## monolayer MoTe₂ in contact with Au (100)
r²SCAN+rVV10 with HSE06 band edges results
remark: this method failed a lab check: a barrier's change between two contacts, against spectra
electron barrier: 0.676 eV
hole barrier: 0.70 eV

## substitutional Mo on the Co site at the CoSi₂(001)/Si(001) interface (7-fold model), areal density 1.69 × 10¹⁴ cm⁻²
HSE results
remark: another sort of site lies lower; a lone dopant may differ; an idealized interface; the same calculation in r2SCAN failed its lab check
electron barrier: 0.57 eV
hole barrier: 0.58 eV